Simulation summary

Task: estimate the HSE06 result for GaO (Immm).
Answer: electronic permittivity 4.25, refractive index 2.06, birefringence 0.127, reflectance below the gap 0.120 and electronic polarisability 3.32 Å³ per formula unit

Q: What does r²SCAN give for tetragonal Hf3O10Sr4 (I4/mmm)?
A: The electronic permittivity is 3.94, the refractive index is 1.98, the birefringence is 0.006, the reflectance below the gap is 0.109, the electronic polarisability is 29.1 Å³ per formula unit and the highest polar longitudinal frequency is 754 cm-1.

Q: What does HSE06 give for triclinic B2InMnO6 (P-1)?
A: The electronic permittivity is 3.77, the refractive index is 1.94, the birefringence is 0.230, the reflectance below the gap is 0.103 and the electronic polarisability is 11.2 Å³ per formula unit.

Q: What does HSE06 give for rhombohedral N3WY (R3c)?
A: The electronic permittivity is 9.73, the refractive index is 3.12, the birefringence is 0.423, the reflectance below the gap is 0.265 and the electronic polarisability is 10.9 Å³ per formula unit.

Task: estimate the HSE06 result for orthorhombic palladium tetrafluoride (Fdd2).
Answer: electronic permittivity 3.27, refractive index 1.81, birefringence 0.195, reflectance below the gap 0.083 and electronic polarisability 6.44 Å³ per formula unit

Q: What does HSE06 give for triclinic Ga2SSe3Zn (P1)?
A: The electronic permittivity is 6.14, the refractive index is 2.48, the birefringence is 0.033, the reflectance below the gap is 0.181 and the electronic polarisability is 24.7 Å³ per formula unit.

Q: What does HSE06 give for orthorhombic Na2S2Zn (Ibam)?
A: The electronic permittivity is 3.87, the refractive index is 1.97, the birefringence is 0.149, the reflectance below the gap is 0.106 and the electronic polarisability is 12.2 Å³ per formula unit.

Q: What does r²SCAN give for orthorhombic CdS2Zn (Pmn21)?
A: The electronic permittivity is 5.44, the ionic permittivity is 3.45, the refractive index is 2.33, the birefringence is 0.030, the reflectance below the gap is 0.160 and the electronic polarisability is 12.7 Å³ per formula unit.